formula, space group, case, theory, remark, result
MgZr3, Pmmn, -, DFT (r2SCAN), -, E_above_hull 63 meV per atom; cohesive energy (E_coh) 4.64 eV atom⁻¹; density of states at the Fermi level 0.83 per eV per atom; γ_band 7.80 mJ/(mol K²); crystal density 5.44 g/cm^3
PtCu3O6, "R3, rhombohedral", -, DFT (r2SCAN), -, E_above_hull 52 meV per atom; cohesive energy (E_coh) 4.04 eV atom⁻¹; density of states at the Fermi level 0.28 per eV per atom; γ_band 6.6 mJ/(mol K²); crystal density 8.00 g/cm^3; spin-orbit-corrected formation energy per atom -0.613 eV atom⁻¹
Ga3Mo4Hf2C3, "C2/c, monoclinic", -, DFT (r2SCAN), -, E_above_hull 54 meV per atom; cohesive energy (E_coh) 5.98 eV atom⁻¹; density of states at the Fermi level 0.46 per eV per atom; γ_band 13.1 mJ/(mol K²); crystal density 9.75 g/cm^3; spin-orbit-corrected formation energy per atom -0.432 eV atom⁻¹
Ag3GeF7, "Cm, monoclinic", -, DFT (r2SCAN), -, heat capacity at 50 K and constant volume 88 J/(mol K); heat capacity at 100 K and constant volume 143 J/(mol K); heat capacity at 200 K and constant volume 207 J/(mol K); heat capacity at 298 K and constant volume 236 J/(mol K); heat capacity at 600 K and constant volume 263 J/(mol K); heat capacity at 1000 K and constant volume 271 J/(mol K)
Ir3VHf2, "R-3m, rhombohedral", -, DFT (r2SCAN), -, E_above_hull 37 meV per atom; cohesive energy (E_coh) 7.33 eV atom⁻¹; density of states at the Fermi level 0.78 per eV per atom; γ_band 11.04 mJ/(mol K²); crystal density 16.71 g/cm^3; spin-orbit-corrected formation energy per atom -0.882 eV atom⁻¹
spinel tricobalt tetraselenide (Co3Se4), -, -, DFT (r2SCAN), -, S_vib at 50 K 13.3 J/(mol K); S_vib at 100 K 56.7 J/(mol K); S_vib at 200 K 142.1 J/(mol K); S_vib at 298 K 203.7 J/(mol K); S_vib at 600 K 320.6 J/(mol K); S_vib at 1000 K 408.8 J/(mol K)
PtCoSe4, "P2/m, monoclinic", "two-dimensional structure, N = 2 layers", PBEsol+DMFT, -, γ 9.810 mJ/(mol K²)
Cu2AgSe3, "Cc, monoclinic", -, DFT (r2SCAN), -, E_above_hull 65 meV per atom; cohesive energy (E_coh) 3.15 eV atom⁻¹; density of states at the Fermi level 0.82 per eV per atom; γ_band 11.58 mJ/(mol K²); crystal density 5.99 g/cm^3
AgBi, P21/m, -, r2SCAN+rVV10, -, E_above_hull 125 meV per atom; cohesive energy (E_coh) 2.73 eV atom⁻¹; density of states at the Fermi level 0.43 per eV per atom; γ_band 2.04 mJ/(mol K²); crystal density 10.96 g/cm^3; spin-orbit-corrected formation energy per atom 0.143 eV atom⁻¹
Mg3Cu4Al7, C2/m, -, DFT (r2SCAN), -, E_above_hull 73 meV per atom; cohesive energy (E_coh) 3.41 eV atom⁻¹; density of states at the Fermi level 0.26 per eV per atom; γ_band 8.7 mJ/(mol K²); crystal density 3.81 g/cm^3
Hf4GeC3, Pm-3m, -, DFT-PBEsol, -, αV/3 (300 K) 8.654 10⁻⁶/K; mean Gruneisen parameter ⟨γ⟩ (300 K) 2.139; isobaric heat capacity at 300 K 170.48 J/(mol K); standard entropy at 298.15 K 202.64 J/(mol K)
NiSr2O3Cl, "P4/nmm, tetragonal", -, r2SCAN+U, -, E_above_hull 17 meV per atom; density of states at the Fermi level 0.19 per eV per atom; γ_band 3.08 mJ/(mol K²); crystal density 4.89 g/cm^3
Mg6CaSr2, "P6/mmm, hexagonal", -, DFT (r2SCAN), -, E_above_hull 111 meV per atom; cohesive energy (E_coh) 1.78 eV atom⁻¹; density of states at the Fermi level 0.81 per eV per atom; γ_band 17.19 mJ/(mol K²); crystal density 2.12 g/cm^3
Nb3HfC4, "Pm-3m, cubic", -, "PBEsol, harmonic, at constant volume", -, harmonic lattice specific heat at 298 K computed with the PBEsol functional 147.2 J/(mol K)
VNiO4, "P2/c, monoclinic", uniaxial strain ∥ [010]: -1.5%, PBEsol+DMFT, -, γ 31.038 mJ/(mol K²)
AlInN2, "Pmm2, orthorhombic", -, PET-OMAD-S (machine-learned potential), -, lowest optical-branch frequency at the BZ center (negative for an imaginary mode) 76.68 cm⁻¹; αV/3 (300 K) 3.011 10⁻⁶/K; mean Gruneisen parameter ⟨γ⟩ (300 K) 0.638; isobaric heat capacity at 300 K 71.04 J/(mol K); standard entropy at 298.15 K 70.32 J/(mol K)
RhCo2Ta, "P4/mmm, tetragonal", -, DFT (r2SCAN), -, E_above_hull 27 meV per atom; cohesive energy (E_coh) 5.97 eV atom⁻¹; density of states at the Fermi level 0.68 per eV per atom; γ_band 6.40 mJ/(mol K²); crystal density 12.87 g/cm^3; spin-orbit-corrected formation energy per atom -0.266 eV atom⁻¹
Ge2Se3, "R-3m, rhombohedral", -, r2SCAN+rVV10, -, heat capacity at 50 K and constant volume 48.0 J/(mol K); heat capacity at 100 K and constant volume 91.5 J/(mol K); heat capacity at 200 K and constant volume 114.5 J/(mol K); heat capacity at 298 K and constant volume 120.0 J/(mol K); heat capacity at 600 K and constant volume 123.5 J/(mol K); heat capacity at 1000 K and constant volume 124.5 J/(mol K)
Ti2V3B6, Cmmm, -, DFT (r2SCAN), -, E_above_hull 62 meV per atom; cohesive energy (E_coh) 6.41 eV atom⁻¹; density of states at the Fermi level 0.24 per eV per atom; γ_band 6.4 mJ/(mol K²); crystal density 5.17 g/cm^3
Y3Sb2As, "I4/mmm, tetragonal", -, r2SCAN+rVV10, -, E_above_hull 34 meV per atom; cohesive energy (E_coh) 5.13 eV atom⁻¹; density of states at the Fermi level 0.11 per eV per atom; γ_band 1.50 mJ/(mol K²); crystal density 5.81 g/cm^3; spin-orbit-corrected formation energy per atom -1.514 eV atom⁻¹
"melt-quenched amorphous Ta-Ti-Ni (37 at.% Ti and 25 at.% Ni, balance Ta)", -, -, DFT (r2SCAN), a learned potential made the glass, S_vib(300 K) 4.21 k_B per atom; zero-point vibrational energy 30.0 meV per atom
ScNdSb, "I4/mmm, tetragonal", -, r2SCAN+rVV10, -, E_above_hull 0.0 meV per atom; density of states at the Fermi level 0.88 per eV per atom; γ_band 6.24 mJ/(mol K²); crystal density 6.32 g/cm^3; total mag. moment w/o 4f contribution 0.00 μB per formula unit; spin-orbit-corrected formation energy per atom -1.032 eV atom⁻¹
CoYC, "P42/mmc, tetragonal", -, DFT (r2SCAN), -, heat capacity at 50 K and constant volume 12.6 J/(mol K); heat capacity at 100 K and constant volume 32.1 J/(mol K); heat capacity at 200 K and constant volume 50.7 J/(mol K); heat capacity at 298 K and constant volume 60.0 J/(mol K); heat capacity at 600 K and constant volume 69.9 J/(mol K); heat capacity at 1000 K and constant volume 72.9 J/(mol K)
Cu5NiPt4, "P4/mmm, tetragonal", -, PBEsol+DMFT, -, γ 27.68 mJ/(mol K²)